DFT (r2SCAN) gives monoclinic Li$_{3}$TlCl$_{6}$ (lithium thallium chloride) in No. 12 a total magnetic moment per atom of 0.00 μ_B/atom.
DFT (r2SCAN) gives Ca9Sn3N2 in P-3m1 a B$_{0}$ of 44 GPa.
DFT (r2SCAN) predicts that tetragonal FeGa$_{2}$S$_{4}$ (iron gallium sulfide) in No. 111 (remark: not the ground state) has a frequency of the lowest Γ-point optical mode (negative values denote imaginary frequencies) of 102.4 cm^-1.
DFT (r2SCAN) predicts that orthorhombic BaRu$_{3}$Ge$_{6}$ (barium ruthenium germanide) in No. 63 has a principal component of the electric field gradient at the barium site of 5.07 ×10²¹ V/m², an EFG asymmetry (Ba) of 0.28, a magnitude of the Ba quadrupole coupling constant of 28.9 MHz and a Ba NQR frequency ν$_{NQR}$ (highest line) of 14.6 MHz.
DFT (r2SCAN) gives CaLaZnAl in F-43m a reflectivity at 450 nm of 69 %, a reflectivity at 550 nm of 65 %, a reflectivity at 633 nm of 58 % and a reflectivity at 650 nm of 57 %.
r2SCAN+rVV10 predicts that Fm-3m LiF(100) on I4/mmm Sr2TiO4(001) has a work of separation per unit area of 0.694 J m⁻², a shortest interfacial contact distance of 1.93 angstrom and a dipole potential step across the interface of 0.744 eV.
DFT (LDA) gives a substitutional Sb impurity at the Te site (Sb$_{Te}$) (site 3 of 4) in hexagonal Mo$_{3}$VTe$_{8}$ (molybdenum vanadium telluride) in No. 187 (1-in-24 replacement) (remark: doubtful: the moment doesn't fit the electron count, so bands are partly filled on this k-mesh) a net spin magnetic moment per cell of 2.738 Bohr magnetons and a maximum local spin moment of 1.176 Bohr magnetons.
DFT (r2SCAN) gives monoclinic BiAlO$_{3}$ (bismuth aluminum oxide) in No. 15 a hole mass m$_{h}$ at 4 degrees from [101] of 1.4 m_0, a hole mass along the b-axis of 1.9 m_0 and a hole mass m$_{h}$ at 3 degrees from [10−1] of 2.4 m_0.
r2SCAN+U predicts that trigonal NaMgMoF$_{6}$ (sodium magnesium molybdenum fluoride) in No. 163 has a ΔH$_{f}$ of -3.19 eV per atom.
DFT-PBEsol predicts that Ga2Al3As5 in Cm (remark: without LO-TO splitting) has a highest optical phonon frequency at Γ of 363 cm^-1.
DFT (LDA) gives trigonal intermetallic HfTiFe$_{4}$ in No. 164 a total magnetic moment per atom of 0.89 μ_B/atom.
DFT (r2SCAN) predicts that orthorhombic intermetallic LaMgIrIn$_{3}$ in No. 51 has an interband ε$_{2}$ at 3 eV of 14 and an interband ε$_{2}$ at 5 eV of 6.9.
DFT (r2SCAN) predicts that tetragonal LaHgPO in No. 129 (remark: without LO-TO splitting) has a highest optical phonon frequency at Γ of 410 cm^-1.
r2SCAN+rVV10 predicts that monoclinic TlAuSnTe$_{2}$ (thallium gold tin telluride) in No. 13 has a V/N of 32.5 Å3/atom.
r2SCAN with HSE06 band edges predicts that a substitutional Zr impurity at the Sc site (Zr$_{Sc}$) in tetragonal LiScO$_{2}$ (lithium scandium oxide) in No. 141 (under the most favorable growth conditions for the defect) (remark: further charges may be stable) has a formation energy E$_{f}$ of the defect with charge +1 for a Fermi level at the top of the valence band of -4.44 eV, a formation energy E$_{f}$ of the defect with charge -1 for a Fermi level at the top of the valence band of 6.15 eV and a formation energy E$_{f}$ of the defect with charge -2 for a Fermi level at the top of the valence band of 11.80 eV.
r2SCAN+rVV10 gives hexagonal LaCeH$_{2}$Cl$_{4}$ in No. 187 a principal component of the electric field gradient at the lanthanum site of 11.6 ×10²¹ V/m², an EFG asymmetry (La) of 0.01, a magnitude of the La quadrupole coupling constant of 57.8 MHz and a La NQR frequency ν$_{NQR}$ (highest line) of 12.4 MHz.
DFT (r2SCAN) predicts that tetragonal Cs$_{2}$HgSiSe$_{4}$ in No. 82 (constrained to the Cs$_{2}$HgGeSe$_{4}$ lattice) has a calculated energy band gap of 1.82 eV.
r2SCAN+rVV10 gives monoclinic Hg$_{2}$AsCl$_{2}$ in No. 12 a m$_{e}$* at 13° from the (100) plane normal of 0.28 m_0, a m$_{e}$*[010] of 0.30 m_0 and a conduction-band effective mass at 13° from the c axis of 0.36 m_0.
DFT (LDA) gives rhombohedral Sc$_{2}$SbTe in No. 166 a ΔH$_{f}$ of -1.16 eV per atom.
DFT (r2SCAN) gives cubic Hf$_{4}$Co$_{7}$Si$_{6}$ (hafnium cobalt silicide) in No. 229 a ΔH$_{f}$ of -0.71 eV per atom.
r2SCAN shifted to the HSE06 gap predicts that tetragonal BaCuP (barium copper phosphide) in No. 109 has a calculated onset energy in excess of the band gap E$_{g}$ of 0.07 eV, a lowest photon energy with direct absorption coefficient α$_{dir}$ ≥ 10 μm⁻¹ of 1.83 eV, an optical absorption coefficient for vertical transitions at a wavelength of 589 nm of 27 per μm and a theoretical maximum power conversion efficiency of a 0.5 μm thick solar cell from direct absorption of 25.9 %.
r2SCAN+rVV10 predicts that the ZrSiO$_{4}$(100)/Pd$_{3}$P$_{2}$S$_{8}$(0001) interface has a work of separation per unit area of 0.156 J m⁻², a shortest interfacial contact distance of 2.83 angstrom and a dipole potential step across the interface of 1.07 eV.
r2SCAN+rVV10 shifted to the HSE06 gap gives tetragonal TlAgI$_{2}$ (thallium silver iodide) in No. 140 an ordinary index n$_{o}$ at 589 nm (E ⊥ c) of 2.68 and a refractive index n$_{c}$ at 589 nm of 2.73.
r2SCAN+rVV10 predicts that rhombohedral K$_{3}$Ce$_{3}$MnS$_{8}$ (potassium cerium manganese sulfide) in No. 166 has an occupied Mn 3d band center relative to the Fermi level of -2.78 eV, a S 3p orbital occupancy per atom of 4.8 and an occupied S 3p band center relative to the Fermi level of -2.45 eV.
DFT (r2SCAN) predicts that tetragonal Zr$_{5}$InSb$_{2}$ (zirconium indium antimonide) in No. 140 has a CIE L* of 74, an a* value of 1, a colour coordinate b* of 7 and a C* (CIELAB color) of 7.
DFT (r2SCAN) predicts that CsBiCr2O8 in C2/m has an E_above_hull of 0.0 meV per atom, a cohesive energy (E$_{coh}$) of 4.57 eV per atom, a volumetric mass density of 4.13 g cm⁻³ and a formation energy with SOC of -1.800 eV per atom.
r2SCAN+U+rVV10 predicts that triclinic BiW$_{2}$O$_{2}$Cl$_{8}$ in No. 2 has an O 2p orbital occupancy per atom of 4.8, a centre of gravity of the occupied O 2p states with respect to the top of the valence band of -4.84 eV, a Cl 3p orbital occupancy per atom of 5.3 and a centre of gravity of the occupied Cl 3p states with respect to the top of the valence band of -3.37 eV.
DFT-PBEsol gives tetragonal Fe$_{2}$TeS$_{6}$ in No. 136 (under an applied pressure of 5 GPa) a total magnetic moment per atom of 0.31 μ_B/atom.
hybrid DFT (HSE06) predicts that the (11-20) surface of Hf2AlC MAX phase in P63/mmc (4.9 Å film) has a calculated energy band gap of 0.00 eV.
hybrid DFT (HSE06) predicts that orthorhombic intermetallic FeAl$_{2}$ in No. 70 has a calculated direct gap E$_{g}$^dir of 0.91 eV.
r2SCAN+rVV10 and r2SCAN gives cubic Ba$_{4}$GeP$_{4}$ in No. 218 a maximum longitudinal piezoelectric stress coefficient of 0.10 C/m², a maximum longitudinal piezoelectric strain coefficient of 2.8 pC/N, a largest shear component of the piezoelectric strain tensor of 4.8 pC/N, an absolute value of the hydrostatic piezoelectric charge coefficient of 0.0 pC/N, an effective g$_{33}$ along the optimum direction of 17.0 mV m/N and a (k_t²)_max of 0.1 %.
DFT (r2SCAN) gives a (112)-oriented surface of orthorhombic WMn$_{2}$B$_{4}$ (tungsten manganese boride) in No. 71 a vacuum work function of 4.75 eV.